| formula | space group | functional | result |
|---|---|---|---|
| La$_{2}$PdZn$_{3}$Ga$_{4}$ | P$\bar{4}$m2, No. 115 | r²SCAN | minimum zinc–gallium bond distance d$_{min}$ 2.50 Å; minimum palladium–gallium bond distance d$_{min}$ 2.54 Å; minimum lanthanum–zinc bond distance d$_{min}$ 3.29 Å |
| RbSrSnSe3 | Cmcm | r2SCAN+rVV10 | minimum tin–selenium bond distance d$_{min}$ 2.58 Å; minimum strontium–selenium bond distance d$_{min}$ 3.09 Å; minimum rubidium–selenium bond distance d$_{min}$ 3.60 Å |
| LaZnFeTiO6 | Pc | r2SCAN+U | minimum titanium–oxygen bond distance d$_{min}$ 1.78 Å; minimum iron–oxygen bond distance d$_{min}$ 1.86 Å; minimum zinc–oxygen bond distance d$_{min}$ 1.93 Å; minimum lanthanum–oxygen bond distance d$_{min}$ 2.42 Å |
| C$_{2}$H$_{8}$Br$_{2}$Si$_{2}$ | Pbca, No. 61 | r2SCAN+rVV10 | minimum carbon–hydrogen bond distance d$_{min}$ 1.09 Å; minimum silicon–hydrogen bond distance d$_{min}$ 1.48 Å; minimum silicon–bromine bond distance d$_{min}$ 2.26 Å |
| CsRbV$_{2}$O$_{6}$ | C2/c, No. 15 | r²SCAN | minimum vanadium–oxygen bond distance d$_{min}$ 1.63 Å; minimum cesium–oxygen bond distance d$_{min}$ 3.00 Å; minimum rubidium–oxygen bond distance d$_{min}$ 3.00 Å |
| La$_{2}$CuRhO$_{6}$ | P$\bar{1}$, No. 2 | r2SCAN+U | minimum rhodium–oxygen bond distance d$_{min}$ 1.97 Å; minimum copper–oxygen bond distance d$_{min}$ 1.98 Å; minimum lanthanum–oxygen bond distance d$_{min}$ 2.37 Å |
| Sc$_{5}$Pt$_{2}$Te$_{2}$ | Cmce, No. 64 | r²SCAN | minimum scandium–platinum bond distance d$_{min}$ 2.73 Å; minimum scandium–tellurium bond distance d$_{min}$ 3.02 Å |
| YRh3C | Pm-3m | r²SCAN | minimum rhodium–carbon bond distance d$_{min}$ 2.08 Å; minimum yttrium–rhodium bond distance d$_{min}$ 2.93 Å |
| Ba$_{4}$CaInAl$_{5}$ | P$\bar{6}$m2, No. 187 | r²SCAN | nearest-neighbour Al–Al distance 2.71 Å; minimum barium–aluminum bond distance d$_{min}$ 3.49 Å; minimum calcium–aluminum bond distance d$_{min}$ 3.49 Å; minimum calcium–indium bond distance d$_{min}$ 3.49 Å |
| MnRuP | P$\bar{6}$2m, No. 189 | r²SCAN | minimum ruthenium–phosphorus bond distance d$_{min}$ 2.37 Å; minimum manganese–phosphorus bond distance d$_{min}$ 2.54 Å |
| TiNi$_{14}$Si | P4/mmm, No. 123 | r²SCAN | nearest-neighbour Ni–Ni distance 2.44 Å; minimum nickel–silicon bond distance d$_{min}$ 2.47 Å; minimum titanium–nickel bond distance d$_{min}$ 2.48 Å |
| Ta$_{5}$AlGe$_{2}$ | I4/mcm, No. 140 | r²SCAN | nearest-neighbour Ge–Ge distance 2.54 Å; minimum tantalum–germanium bond distance d$_{min}$ 2.60 Å; minimum tantalum–aluminum bond distance d$_{min}$ 2.76 Å |
| germanium selenide | R3m, No. 160 | r²SCAN | minimum germanium–selenium bond distance d$_{min}$ 2.62 Å |
| Na$_{4}$CeAc$_{3}$S$_{8}$ | R$\bar{3}$m, No. 166 | r2SCAN+rVV10 | minimum cerium–sulfur bond distance d$_{min}$ 2.89 Å; minimum actinium–sulfur bond distance d$_{min}$ 2.97 Å; minimum sodium–sulfur bond distance d$_{min}$ 2.98 Å |
| spinel CdIn2Se4 | Fd-3m | r2SCAN+rVV10 | minimum cadmium–selenium bond distance d$_{min}$ 2.64 Å; minimum indium–selenium bond distance d$_{min}$ 2.75 Å |
| Tl$_{9}$CmTe$_{6}$ | I4/m, No. 87 | r2SCAN+rVV10 | nearest-neighbour distance d(Cm–Te) 3.13 Å; minimum thallium–tellurium bond distance d$_{min}$ 3.20 Å |
| BaPdSb | I4$_{1}$md, No. 109 | r2SCAN+rVV10 | minimum palladium–antimony bond distance d$_{min}$ 2.67 Å; minimum barium–palladium bond distance d$_{min}$ 3.51 Å |
| ZnBeS$_{2}$ | Pmc2$_{1}$, No. 26 | r²SCAN | minimum beryllium–sulfur bond distance d$_{min}$ 2.11 Å; minimum zinc–sulfur bond distance d$_{min}$ 2.31 Å |
| MgRu$_{2}$Si$_{2}$ | I4/mmm, No. 139 | r²SCAN | minimum ruthenium–silicon bond distance d$_{min}$ 2.34 Å; minimum magnesium–ruthenium bond distance d$_{min}$ 3.09 Å |
| Ca3Co(CN)3 | P63/m | r²SCAN | minimum carbon–nitrogen bond distance d$_{min}$ 1.23 Å; minimum cobalt–carbon bond distance d$_{min}$ 1.73 Å; minimum calcium–nitrogen bond distance d$_{min}$ 2.37 Å |
| NaCuCl$_{2}$ | Pnma, No. 62 | r²SCAN | minimum copper–chlorine bond distance d$_{min}$ 2.12 Å; minimum sodium–chlorine bond distance d$_{min}$ 2.78 Å |
| NaCa2ScBr8 | P2/m | r2SCAN+rVV10 | minimum scandium–bromine bond distance d$_{min}$ 2.63 Å; minimum calcium–bromine bond distance d$_{min}$ 2.81 Å; minimum sodium–bromine bond distance d$_{min}$ 2.83 Å |
| Cs2MoO2S2 | C2/c | r2SCAN+rVV10 | minimum molybdenum–oxygen bond distance d$_{min}$ 1.75 Å; minimum molybdenum–sulfur bond distance d$_{min}$ 2.22 Å; minimum cesium–oxygen bond distance d$_{min}$ 3.00 Å |
| CdPaCl6 | R-3 | r2SCAN+rVV10 | minimum cadmium–chlorine bond distance d$_{min}$ 2.63 Å; minimum protactinium–chlorine bond distance d$_{min}$ 2.65 Å |